Cu₄Mo₅O₁₇ (copper molybdenum oxide) [P1̄] by HSE06 + spin-orbit coupling (remark: The electrons are so heavy that they may hop rather than move in bands, which the calculation assumes) -> undoped carriers of each sign (900 K) 4.8e+16 per cm³
Si(110) covered by Os by r²SCAN -> interface energy 1.08 J/m²
K₁₆SnSi₇Se₈S₁₆ [Cm] by r2SCAN+rVV10 -> volume 28.3 Å³ per atom
PdTiF6 [R-3] by r²SCAN -> largest spin moment within a sphere 1.45 μB